formula; space group; theory; result
dihafnium nitride (Hf₂N); No. 166; DFT-r2SCAN; "partial DOS of Hf 5d states at EF per eV and Hf atom 0.57; partial DOS of N 2p states at EF per eV and N atom 0.10"
Ga₂AuMgBa; No. 44; DFT-r2SCAN; "partial DOS of Ba 5d states at EF per eV and Ba atom 0.70; partial DOS of Au 5d states at EF per eV and Au atom 0.066; partial DOS of Ga 4s states at EF per eV and Ga atom 0.042; partial DOS of Ga 4p states at EF per eV and Ga atom 0.47"
IrRu₄Nb₄; No. 139; DFT-r2SCAN; "partial DOS of Nb 4d states at EF per eV and Nb atom 0.38; partial DOS of Ru 4d states at EF per eV and Ru atom 0.66; partial DOS of Ir 5d states at EF per eV and Ir atom 0.54"
Mg₆SrBa₅; No. 71; DFT-r2SCAN; "partial DOS of Ba 5d states at EF per eV and Ba atom 1.08; partial DOS of Sr 4d states at EF per eV and Sr atom 0.95"